DFT results

Calculations on a cubic barium polonide(100) slab (space group #225) (atoms: as cut) with r2SCAN+rVV10 yield a surface semilocal IP of 4.18 eV and a surface electron affinity at the semilocal level of 2.55 eV.
With r2SCAN, we obtain for the (110) surface of Zn2SiO4 (space group I-42d) (against: CdTe) (remark: about 2.1 eV less on a face of like energy) a surface semilocal IP of 8.81 eV and a surface electron affinity at the semilocal level of 5.42 eV.
With r2SCAN+rVV10, we obtain for the (001) surface of WMoO6 (space group P21/m) a surface semilocal IP of 8.91 eV and a surface electron affinity at the semilocal level of 6.95 eV.
Calculations on a rhombohedral Mg₁₀Al₃O₄(NH)₂(CN₂)₈F(0001) slab (space group #160) with r2SCAN+rVV10 yield a surface semilocal IP of 1.29 eV and a surface electron affinity at the semilocal level of 0.32 eV.